DFT results

crystal; symmetry; functional; remark; mean electron mass [electron masses]
Cs₃Pb₂C₃O₉I; C2/m; r2SCAN meta-GGA; -; 2.40
SnMnNa₂Se₄; I-4; r2SCAN+rVV10; -; 0.53
Li₄BaAs₂; R-3m; r2SCAN meta-GGA; -; 0.44
C18H10Cl2O2S2; P-1; r2SCAN meta-GGA; doubtful; 5.63